DFT results

formula & symmetry & case & theory & result \\
\hline
BI3 & P63/m & at 4 GPa & TM & calculated band gap 2.3 eV \\
KBeAsO$_{4}$ & I$\bar{4}$, no. 82 & - & r2SCAN & electron density of states mass 0.56 m_e; effective density of conduction states at 300 K 1.1e+19 per cm³; distance to the next conduction band 3.37 eV; hole mass 4.2 m_e; hole density of states mass 6.2 m_e; effective density of valence states at 300 K 3.9e+20 per cm³ \\
RbTlSe$_{5}$ & Cm, no. 8 & - & r2SCAN+rVV10 & electron density of states mass 0.66 m_e; effective density of conduction states at 300 K 1.3e+19 per cm³; distance to the next conduction band 0.86 eV; hole mass 0.57 m_e; hole density of states mass 0.66 m_e; effective density of valence states at 300 K 1.3e+19 per cm³ \\
TlThTe$_{2}$Br & P2$_{1}$/m, no. 11 & - & HSE06 & calculated least direct gap 2.07 eV; calculated band gap with spin-orbit coupling 1.79 eV; calculated least direct gap with spin-orbit coupling 1.96 eV \\